Simulation summary

[SCAN+rVV10] tetragonal NbWMo2Si8 (I4/mmm, tetragonal), neutral vacant Si site (Va_Si) (next to 4 Mo, 5 Si and 1 W), 24 atoms per supercell: density of states within about 0.4 eV of the Fermi level = 0.381 states/eV per atom